Within r2SCAN meta-GGA, Zn4N (Pm-3m) is found to have a cell volume of 69.72 Å³, a number of formula units Z of 1 and a volume per atom of 13.94 Å³.
trigonal CdHgZnTe3 (P3m1, #156) was studied in r2SCAN meta-GGA, where its unit-cell volume equals 198.2 Å³, its number of formula units Z equals 1 and its volume per atom equals 33.03 Å³.
ZnPd2In (Fm-3m) was studied in WC, where its conventional cell volume equals 249.0 Å³ and its number of formula units Z equals 4.
orthorhombic Ca4InAuN2 (Amm2, #38) was studied in r2SCAN+D4, where its unit cell volume (16 atoms) equals 331.7 Å³.